Calculated properties

InSiTe2S (C2); r2SCAN+D3(BJ); conventional cell volume (20 atoms): 566.7 Å³
Ti2WAl2 (C2/m); DFT-PBEsol; unit cell volume: 156.8 Å³; number of atoms in the cell: 10
orthorhombic Ag₃Si (Cmmm); MACE-MPA-0 (machine-learned potential); unit-cell volume: 137.4 Å³; number of formula units Z: 2
orthorhombic CaPdGa₂Si (Cmcm); DFT-r2SCAN; unit-cell volume: 369.2 Å³; number of atoms in the cell: 20
tetragonal YAgGa₃ (I-4m2); DFT-r2SCAN; cell volume V: 189.6 Å³; number of atoms in the cell: 10
tetragonal CdZnS₂ (I-42d); BLYP; conventional cell volume: 394.2 Å³; number of formula units Z: 4
Mg2SnS4 (Pnma); r2SCAN+rVV10; volume of the unit cell: 602.0 Å³; number of atoms in the cell: 28
YScAg2 (Fm-3m); DFT-PBE; unit cell volume (16 atoms): 357.1 Å³
orthorhombic Sn₂Pb₂CGe₃ (Pmm2); DFT-PBEsol; cell volume (8 atoms): 211.5 Å³
inverse Heusler Fe₂CoGa; DFT-r2SCAN; unit cell volume (Z = 4): 188.6 Å³
cubic Ba₃Au₂Se₂ (I2₁3); DFT-r2SCAN; unit cell volume (28 atoms): 921.8 Å³
trigonal Ga₂Al₂Sb₃P (P3m1); PBE+D3(BJ); volume of the conventional unit cell: 214.1 Å³; number of formula units Z: 1
fluorite hafnium oxide; SCAN; cell volume (12 atoms): 128.0 Å³
monoclinic AgCd₂AlO₄ (P2/m); DFT-PBE; volume of the conventional unit cell (8 atoms): 99.66 Å³
triclinic Co₂Zr₂TaN₅ (P1); DFT-r2SCAN; volume of the unit cell: 933.6 Å³; number of formula units Z: 8
orthorhombic LaCuHg₂ (Cmcm); DFT-HSE06; volume of the unit cell (Z = 4): 381.7 Å³
orthorhombic TlMnFeS₃ (Pmm2); DFT-r2SCAN; unit-cell volume: 135.0 Å³; number of atoms in the cell: 6; volume per atom: 22.50 Å³
tetragonal TaNb₄Mo₅ (P4/mmm); DFT-PBEsol; unit cell volume: 163.0 Å³; number of formula units Z: 1
trigonal LaAgCdP₂ (P3m1); DFT-r2SCAN; unit-cell volume: 112.7 Å³; number of atoms in the cell: 5; volume per atom: 22.54 Å³
In2PBi (I-42d); DFT-PBEsol; volume of the unit cell: 494.7 Å³; number of formula units Z: 4
triclinic NaCu(IO₃)₃ (P-1); DFT-r2SCAN; volume of the unit cell: 416.4 Å³; number of formula units Z: 2; volume per atom: 14.87 Å³
orthorhombic Ca₂PtP (Amm2); SevenNet-l3i5 (machine-learned potential); cell volume (Z = 2): 181.9 Å³; volume per atom: 22.73 Å³
trigonal TaHS₂ (P3m1); DFT-PBE; unit cell volume: 64.04 Å³; number of atoms in the cell: 4
MgTiNi2 (Fm-3m); DFT-PBEsol; volume of the conventional unit cell: 210.5 Å³; number of atoms in the cell: 16